MACE-MPA-0+D3(BJ) (machine-learned potential) gives rhombohedral IrIn6O12 in R-3, #148 (uniaxial [0001] strain of -0.5%) a volume of 12.5 Å³ per atom. r2SCAN predicts that CuMoO3F2 in P21/m has a bulk modulus of 77 GPa. r2SCAN gives tetragonal MgAu6 in P4/mmm, #123 a mean interband ε2 from 800 to 2500 nm of 28. r2SCAN+rVV10 gives Li2Ba3Cd2As4 in P-3m1 an electron effective mass of 0.17 electron masses. r2SCAN shifted to the HSE06 gap predicts that rhombohedral Nb2O3 in R-3, #148 has a refractive index at 589 nm (across c) of 3.24 and a refractive index at 589 nm (along c) of 3.21. r2SCAN+rVV10 predicts that rhombohedral RbHoSe2 in R-3m, #166 has a mean Bader charge (Rb) of 0.79 e, a mean Bader charge (Ho) of 1.91 e and a mean Bader charge (Se) of -1.35 e. r2SCAN+rVV10, against HSE06's band edges gives the H_i defect in beta-Ca3Al2N4 a formation energy of interstitial H⁺ at the valence-band top of -0.82 eV. PBEsol gives tetragonal Sn4Se5 in I4/m, #87 a lowest optical phonon at the zone centre (negative if imaginary) of 37.21 cm⁻¹. PBEsol gives Rb2LiAs in Cmcm (remark: doubtful) a hole mass (harmonic mean over directions) of 2.642 m_e. r2SCAN+SOC predicts that monoclinic YAuS2 in C2/c, #15 has a valence spin splitting of 0.00 meV, a valence spin splitting coefficient α of 0.00 eV Å, a conduction spin splitting of 0.00 meV and a conduction spin splitting coefficient α of 0.00 eV Å. r2SCAN with HSE06 band edges predicts that the H_i defect in monoclinic LaV3O9 in P2_1/m, #11 has a zero phonon line (hole capture at charge 0) of 2.45 eV, a relaxation energy (hole capture at charge 0) of 0.67 eV, a mean phonon energy (hole capture at charge 0) of 111 meV, a classical barrier to nonradiative capture (hole capture at charge 0) of 1.17 eV, an emission peak if radiative (hole capture at charge 0) of 1.77 eV and an emission width at 300 K (hole capture at charge 0) of 0.65 eV. r2SCAN gives tetragonal Sc3NiAl2 in P4/mmm, #123 a resistivity times mean free path along worst axis of 24.7 ×10⁻¹⁶ Ω m². r2SCAN+rVV10 gives rhombohedral K3Ag3As2 in R-3m, #166 an energy above hull of 0.0 meV/atom, a cohesive energy of 2.72 eV/atom and a density of 4.57 g/cm³. r2SCAN+rVV10 predicts that P63/mmc Lu(0001) on Pnma SrY2O4(100) (remark: this method failed a lab check: work of separation) has a work of separation of 1.70 J/m². r2SCAN gives SrNi2Sn in R-3m a permittivity at 633 nm (ε1) of 1.1 and a permittivity at 633 nm (ε2) of 9.7. PBEsol predicts that Mg6S3Se2Te in R3m has a volume of 25.3 Å³ per atom. r2SCAN gives monoclinic Bi3MnS6 in P2_1/m, #11 an energy above hull of 62 meV/atom, a cohesive energy of 3.27 eV/atom, a density of 5.87 g/cm³ and a formation energy with spin-orbit coupling of -0.397 eV/atom. r2SCAN predicts that tetragonal AgMg2GaTe4 in I-42m, #121 has a lowest optical phonon at the zone centre (negative if imaginary) of 40.11 cm⁻¹, a lattice thermal conductivity across the c axis at 300 K of 2.856 W/(m K) and a mean lattice thermal conductivity at 300 K with a single isotope of each element of 2.884 W/(m K). r2SCAN gives the (Zn_In–Ga_In) defect complex in bixbyite In2O3 in Ia-3, #206 a transition level above valence band (0/-1) of 0.53 eV. r2SCAN+SOC gives Ru2Pd3Pt3 in C222 a density of states within about 0.2 eV of the Fermi level of 1.273 states/eV per atom. r2SCAN gives rhombohedral PdPt2Bi2 in R-3m, #166 a colour CIELAB (L*) of 84, a colour CIELAB (a*) of 0.00, a colour CIELAB (b*) of 8 and a colour CIELAB (C*) of 8. Measurements on AgGaS2 (I-42d) find a band gap of 2.76 eV (298 K). G₀W₀@r2SCAN gives chalcopyrite AgGaS2 a least direct gap by G0W0 from r2SCAN of 2.39 eV and an excess of the least direct gap over the band gap by G0W0 from r2SCAN of 0.00 eV. MACE-MPA-0 (machine-learned potential) predicts that orthorhombic HgZn3S2Se2 in Cmm2, #35 has a bulk modulus of 57 GPa. r2SCAN predicts that RbAgAc2F8 in Pmmm has an electron mass (along b) of 0.60 m_e, an electron mass (along a) of 0.61 m_e and an electron mass (along c) of 0.78 m_e. r2SCAN gives monoclinic KPuP2S7 in P2_1/c, #14 a field gradient Vzz (K) of 0.31 ×10²¹ V/m², a field gradient's asymmetry (K) of 0.55, a quadrupole coupling size (K) of 0.453 MHz and a highest NQR line (K) of 0.238 MHz. r2SCAN gives monoclinic Mn5Pd6In in P2/m, #10 a mean Bader basin volume (Mn) of 11.7 Å³, a mean Bader basin volume (Pd) of 18.2 Å³ and a mean Bader basin volume (In) of 15.6 Å³. r2SCAN gives laurionite-type Ba(OH)Cl a rms displacement at 298 K (Ba, a) of 0.101 Å, a rms displacement at 298 K (Ba, b) of 0.116 Å, a rms displacement at 298 K (Ba, c) of 0.130 Å, a rms displacement at 298 K (O, a) of 0.112 Å, a rms displacement at 298 K (O, b) of 0.129 Å and a rms displacement at 298 K (O, c) of 0.133 Å. r2SCAN gives B15Fe74Hf11 amorphous alloy (remark: a learned potential made the glass) a density of 8.73 g/cm³. r2SCAN with the coupling to phonons predicts that cubic LiCu2Ge in Fm-3m, #225 has a Sommerfeld coefficient γ in r2SCAN of 2.91 mJ/(mol K²). r2SCAN gives tetragonal HfRhPd2 in P4/mmm, #123 a states at the Fermi level per eV per atom of its element (Hf 5d) of 0.29, a states at the Fermi level per eV per atom of its element (Rh 4d) of 1.18 and a states at the Fermi level per eV per atom of its element (Pd 4d) of 0.56. r2SCAN+rVV10 gives triclinic C24H19NO5S in P1, #1 a mean Bader basin volume (C) of 10.2 Å³, a mean Bader basin volume (H) of 6.2 Å³, a mean Bader basin volume (O) of 15.8 Å³, a mean Bader basin volume (N) of 8.4 Å³ and a mean Bader basin volume (S) of 24.5 Å³. r2SCAN gives orthorhombic W5Pt in Cmmm, #65 a lowest optical phonon at the zone centre (negative if imaginary) of 39.89 cm⁻¹.